Compound  Space group  Functional  Result
Al₃In₃P₂Sb₄  P3m1  HSE06  cell volume (Z = 1) 347.2 Å³; volume per atom 28.93 Å³
Th₂Cu₃K₃S₇  Cmcm  PBE  cell volume 1451 Å³; number of formula units Z 4; volume per atom 24.19 Å³
rutile SnO₂  P4₂/mnm  AM05  cell volume (Z = 2) 75.66 Å³; volume per atom 12.61 Å³
ordered EuPd₂As₀.₅P₁.₅  Amm2  PET-OMat-S (machine-learned potential)  cell volume (20 atoms) 357.6 Å³
IrCr2BiO8  Cmmm  MACE-MPA-0 (machine-learned potential)  cell volume 278.9 Å³; number of atoms in the cell 24
IrMo  P-6m2  PET-OMAD-S (machine-learned potential)  cell volume (2 atoms) 29.16 Å³
Pd₂Ta  I4/mmm  LDA  cell volume 91.02 Å³; number of formula units Z 2
Cu₃CsS₂  P-3m1  r2SCAN  cell volume 163.8 Å³; number of formula units Z 1